When Y6SbTe3S2 in C2/m, monoclinic is calculated with PBEsol, the DOS near EF (about ±0.4 eV) is 0.411 states/eV per atom.

When kesterite MgCu2SnSe4 (+1.5% shear, axes [110] and [001]) is calculated with r2SCAN, the lowest Γ-point phonon frequency excluding acoustic modes (imaginary reported as negative) is 59.05 cm-1.